RhPtIn4 (P4/mmm, #123), (001) facet, a half-occupied layer of Pt termination above 2 In / r2SCAN / surface energy σ: 1.21 J/m²
Sr2BiV3O11 (P-1, #2), (001) facet, O termination above O and SrBiO / r2SCAN / surface energy σ: 0.41 J/m²
InPO4·H2O (P-1, #2), (001) facet / r2SCAN+rVV10 / surface energy σ: 0.57 J/m²
TiAuAl (P-6m2), (11-20) surface, 8.7 Å film / r2SCAN / surface energy σ: 1.80 J/m²
Mn3Sn2 (Pnma, #62), (100) facet, 2 Mn termination above MnSn / r2SCAN / surface energy σ: 1.21 J/m²
CaMnSn (P4/nmm, #129), (101) facet, Sn termination above Mn / r2SCAN / surface energy σ: 1.23 J/m²
Nb4CuSi (P4/mcc, #124), (100) facet, a half-occupied layer of Cu termination above Nb / r2SCAN / surface energy σ: 2.46 J/m²
Sr3P2 (P-3m1), (10-10) surface, 13.2 Å film / PET-OMat-S+D3(BJ) (machine-learned potential) / surface energy σ: 1.17 J/m²
PtCdIn2 (Cmcm), (021) surface / r2SCAN / surface energy σ: 0.71 J/m²
Ag2Te2S (C2/m, #12), (001) facet, S termination above Ag / r2SCAN+rVV10 / surface energy σ: 0.35 J/m²
NiPt3Si4 (P21/m, #11), (001) facet, Si termination above Pt, Pt, Si, Si and Ni / r2SCAN / surface energy σ: 1.38 J/m²
TaWSi4 (P4/mmm, #123), (001) facet / r2SCAN / surface energy σ: 2.44 J/m²
Cs4Mg3F10 (Cmce, #64), (001) facet / r2SCAN / surface energy σ: 0.44 J/m²
RhSbS (P213), (110) surface, ending in S over Rh / r2SCAN / surface energy σ: 1.36 J/m²
MoB (I41/amd, #141), (100) facet, 7.8 Å film / r2SCAN / surface energy σ: 3.82 J/m²
Cu2GaBS4 (I-42m), (102) surface / r2SCAN+rVV10 / surface energy σ: 0.59 J/m²
K2Cu2Te5 (Cmcm, #63), (111) facet / r2SCAN / surface energy σ: 0.25 J/m²
FeSbTe (P21/c, #14), (001) facet / r2SCAN / surface energy σ: 0.52 J/m²
Nb2S9 (P-1, #2), (01-1) facet, 3 S termination above S / r2SCAN+rVV10 / surface energy σ: 0.14 J/m²
Mg14ZnGa (P-6m2), (10-11) surface / r2SCAN / surface energy σ: 0.70 J/m²
BaAl4Se7 (Pc, #7), (010) facet, Se (out of 3 Se) termination above Se / r2SCAN+rVV10 / surface energy σ: 0.63 J/m²
Hf3NbO (Pm-3m, #221), (310) facet / r2SCAN / surface energy σ: 2.12 J/m²
Sr7NiGa16Te16Se16 (P2, #3), (10-1) facet, no spin / r2SCAN / surface energy σ: 0.24 J/m²
MnAlNbO5 (P-1, #2), (01-1) facet / r2SCAN+U (remark: may be polar) / surface energy σ: 1.26 J/m²